1. AgAlSiSe4 (space group I-4, #82): hybrid DFT (HSE06) cell volume V 348.0 Å³, number of formula units Z 2